vdW-DF3-opt2 predicts that B3 AlP has a net moment of 0.00 μB/formula unit.

r²SCAN predicts that Li3Ga7 [R-3m] has a net moment of 0.00 μB/formula unit.

r²SCAN gives TlMgLu [F-43m, #216] a net moment of 0.00 μB/formula unit.

r²SCAN predicts that PdBaAs2 [Cmcm, #63] has a net moment of 0.00 μB/formula unit.

r²SCAN predicts that Mn4YBaP4 [P4/mmm, #123] has a net moment of 0.00 μB/formula unit.

PBEsol gives RhAuAg4 [Pmmm] a net moment of 0.45 μB/formula unit.

r2SCAN+U predicts that V3CaO5 [P2_1/m, #11] has a net moment of 0.00 μB/formula unit.

HSE06 predicts that LaYScAlO6 [P21] has a net moment of 0.00 μB/formula unit.